Computed values

crystal; space group; method; result
Bi₄S₅Te; Pmn2₁, #31; rev-vdW-DF2; "unit-cell volume 534.3 Å³; number of formula units Z 2"
BaCdF₂H₂O₂; Pm, #6; DFT-r2SCAN; "unit-cell volume (8 atoms) 114.0 Å³; volume per atom 14.25 Å³"
C₂Ge₂PbSi₃; P3m1, #156; rev-vdW-DF2; "unit-cell volume (8 atoms) 133.4 Å³; volume per atom 16.68 Å³"
AuNSSi; Pc, #7; r2SCAN+rVV10; "unit-cell volume 1258 Å³; number of atoms in the cell 80"